Simulation summary

Task: estimate the r2SCAN meta-GGA result for Ag2CuP2O7 (C2/c).
Answer: vibrational entropy (50 K) 42 J/(mol K), vibrational entropy (100 K) 101 J/(mol K), vibrational entropy (200 K) 198 J/(mol K), vibrational entropy (298 K) 274 J/(mol K), vibrational entropy (600 K) 440 J/(mol K) and vibrational entropy (1000 K) 582 J/(mol K)

Q: What does r2SCAN meta-GGA give for KReF8 (P4/nmm, #129)?
A: The vibrational entropy (50 K) is 48 J/(mol K), the vibrational entropy (100 K) is 104 J/(mol K), the vibrational entropy (200 K) is 192 J/(mol K), the vibrational entropy (298 K) is 263 J/(mol K), the vibrational entropy (600 K) is 415 J/(mol K) and the vibrational entropy (1000 K) is 537 J/(mol K).

Task: estimate the r2SCAN meta-GGA result for Na3Ca3AlP4 (P63mc, #186).
Answer: vibrational entropy (50 K) 24 J/(mol K), vibrational entropy (100 K) 97 J/(mol K), vibrational entropy (200 K) 231 J/(mol K), vibrational entropy (298 K) 327 J/(mol K), vibrational entropy (600 K) 510 J/(mol K) and vibrational entropy (1000 K) 648 J/(mol K)

Q: What does r2SCAN meta-GGA give for SrNb5O8 (P4/m, #83)?
A: The vibrational entropy (50 K) is 20 J/(mol K), the vibrational entropy (100 K) is 69 J/(mol K), the vibrational entropy (200 K) is 185 J/(mol K), the vibrational entropy (298 K) is 284 J/(mol K), the vibrational entropy (600 K) is 498 J/(mol K) and the vibrational entropy (1000 K) is 669 J/(mol K).

In the lab, Mg2V2O7 (P-1) shows a standard entropy of 200.4 J/(mol K) (triclinic, 298 K).
Q: What does r2SCAN meta-GGA give for Mg2V2O7 (P-1, #2)?
A: The vibrational entropy (50 K) is 10 J/(mol K), the vibrational entropy (100 K) is 42 J/(mol K), the vibrational entropy (200 K) is 122 J/(mol K), the vibrational entropy (298 K) is 192 J/(mol K), the vibrational entropy (600 K) is 350 J/(mol K) and the vibrational entropy (1000 K) is 482 J/(mol K).

Task: estimate the r2SCAN meta-GGA result for Na4Ga3Ge3O12(BH4) (P-43n).
Answer: vibrational entropy (50 K) 40 J/(mol K), vibrational entropy (100 K) 140 J/(mol K), vibrational entropy (200 K) 348 J/(mol K), vibrational entropy (298 K) 516 J/(mol K), vibrational entropy (600 K) 880 J/(mol K) and vibrational entropy (1000 K) 1188 J/(mol K)

Q: What does r2SCAN meta-GGA give for ZnH2Se2O8 (P21/c)?
A: The vibrational entropy (50 K) is 25 J/(mol K), the vibrational entropy (100 K) is 74 J/(mol K), the vibrational entropy (200 K) is 168 J/(mol K), the vibrational entropy (298 K) is 243 J/(mol K), the vibrational entropy (600 K) is 413 J/(mol K) and the vibrational entropy (1000 K) is 559 J/(mol K).

Q: What does r²SCAN+rVV10 give for ordered K3OI0.5Br0.5 (P4/mmm, #123)?
A: The vibrational entropy (50 K) is 41.0 J/(mol K), the vibrational entropy (100 K) is 94.0 J/(mol K), the vibrational entropy (200 K) is 166.0 J/(mol K), the vibrational entropy (298 K) is 212.5 J/(mol K), the vibrational entropy (600 K) is 298.0 J/(mol K) and the vibrational entropy (1000 K) is 361.0 J/(mol K).